crystal, symmetry, method, result
germanium, I4/mmm, PBEsol, unit cell volume 36.91 Å³; number of atoms in the cell 2
Ga2Al2GeO8, C2/m, r²SCAN, unit cell volume 266.5 Å³; number of atoms in the cell 26
MgNiO(BO3), P21/c, r2SCAN+U, conventional cell volume 258.4 Å³; number of atoms in the cell 28
ErTh3As4, Pm-3m, r²SCAN, cell volume 211.8 Å³; number of atoms in the cell 8
SbO2, Pna21, r²SCAN, unit cell volume (24 atoms) 313.0 Å³
body-centered cubic gold, -, PBEsol, unit cell volume 34.07 Å³; number of atoms in the cell 2; volume per atom 17.04 Å³
ordered Hf0.5Ti0.5Te2, P2/m, r2SCAN+D3(BJ), unit-cell volume (6 atoms) 172.9 Å³; volume per atom 28.81 Å³
CdSc2O4, Pnma, r²SCAN, volume of the conventional unit cell 326.8 Å³; number of formula units Z 4
CaZrSb, P4/nmm, r²SCAN, cell volume V 160.7 Å³; number of formula units Z 2
Lu2Fe3Si5, P4/mnc, r²SCAN, volume of the conventional unit cell 558.0 Å³; number of formula units Z 4
Mo3Al2, P4/mbm, r²SCAN, unit cell volume (Z = 2) 151.9 Å³
BaCu2GeS4, I222, PBEsol, volume of the unit cell 350.2 Å³; number of atoms in the cell 16; volume per atom 21.89 Å³
ordered W0.5Mo0.5N, P63/mmc, PET-OMat-S (machine-learned potential), unit cell volume (8 atoms) 81.57 Å³; volume per atom 10.20 Å³
In2GaAs3, Cm, PBEsol, conventional cell volume 631.5 Å³; number of atoms in the cell 24; volume per atom 26.31 Å³
CsCuBr2, P4/nmm, r²SCAN, unit-cell volume 254.2 Å³; number of formula units Z 2
HfTi2Fe3Ir3Ga3, Imm2, HSE06, volume of the unit cell 327.6 Å³; number of formula units Z 2